First-principles data

| Formula | Symmetry | System | Theory | Remark | E_surf [J m-2] |
|---|---|---|---|---|---|
| C6H5O4N3(1 0 -1) surface | P-1 | - | r2SCAN+rVV10 | - | 0.16 |
| HfMgPt2Sr(1 0 0) surface | I-4m2 | 6.5-Å-thick slab | TM | doubtful: it includes the strain energy of another functional's geometry | 1.35 |
| Fe4CoGa | P4/mmm | (001) surface | r2SCAN | - | 1.79 |
| Te2V(0001) surface | P-3m1 | - | r2SCAN+rVV10 | - | 0.20 |
| Sc2Pd3PtGa2 | Pmc21 | (130) surface | r2SCAN | - | 1.47 |
| B2Ir2Y(0 1 0) surface | Fddd | B termination above YIr2 | r2SCAN | - | 1.95 |
| H2MgO10P2Sb2(1 0 -1) surface | P1 | - | r2SCAN | - | 0.44 |
| Al5Cu(1 0 1) surface | P4/mmm | 13.6-Å-thick slab | SevenNet-0 (machine-learned potential) | - | 0.67 |
| Mo2O3(0001) surface | R-3c | - | r2SCAN | - | 3.29 |
| MnFeGa | Pnma | (101) surface | r2SCAN | - | 1.74 |
| BCo(0 1 0) surface | Cmcm | spin polarization neglected | r2SCAN | - | 2.80 |
| AlAsGe2Si2(10-14) surface | P3m1 | - | r2SCAN | may be polar | 1.32 |
| Sb2SnZn2(4 0 -1) surface | C2/m | - | r2SCAN+rVV10 | - | 0.56 |
| IrMn2(0 1 0) surface | Cmcm | Mn termination above Ir | r2SCAN | - | 2.32 |
| IrPtSi2Zr2(1 0 0) surface | Pmn2_1 | 7.8-Å-thick slab | HSEsol | doubtful: it includes the strain energy of another functional's geometry | 2.79 |
| Al2CoSr(0 1 0) surface | Cmcm | - | r2SCAN | - | 0.75 |
| NH4CoPO4·H2O | Pmn21 | (110) surface, ending in H over half a plane of H, O and O | r2SCAN+U+rVV10 | - | 0.53 |
| RhSbTe(2 0 1) surface | P2_13 | - | r2SCAN | - | 1.10 |
| KSe3Tl(1 1 0) surface | Cmc2_1 | 12.0-Å-thick slab | HSE06 | - | 0.13 |
| O4SrY2(1 0 0) surface | Fd-3m | - | r2SCAN+rVV10 | may be polar | 1.65 |
| Al2BRe3(1 1 1) surface | P4_132 | - | r2SCAN | - | 2.10 |
| AuInZr(11-20) surface | P6_3mc | 11.4-Å-thick slab | PBEsol | - | 1.67 |
| Cs3AsTe3 | P213 | (111) surface | r2SCAN+rVV10 | - | 0.22 |
| Ca3Ir2Zn3(0 0 1) surface | Cmcm | 7.4-Å-thick slab | HSE06 | doubtful: it includes the strain energy of another functional's geometry | 0.80 |